DFT results

When half-Heusler LiCaP is calculated with PET-OMAD-S (machine-learned potential), the lowest zone-center optical phonon frequency (negative if imaginary) is 265.4 cm^-1.